Computed values

MnBaTeO6 in P-31c (temperature: 300) was studied in Boltzmann equation in r²SCAN, where its average phonon broadening relative to mode frequency at 300 K from the BTE with the r2SCAN functional equals 0.91 % and its off-diagonal share of the lattice thermal conductivity at 300 K from r2SCAN Boltzmann transport equals 3.32 %.

SnTlSe3 in P-1 was studied in Boltzmann equation in r²SCAN+rVV10, where its average phonon broadening relative to mode frequency at 300 K from the BTE with the r2SCAN functional equals 27.90 %.

Na2KP9 in P1 (temperature: 300) was studied in Boltzmann equation in r²SCAN, where its average phonon broadening relative to mode frequency at 300 K from the BTE with the r2SCAN functional equals 15.50 %.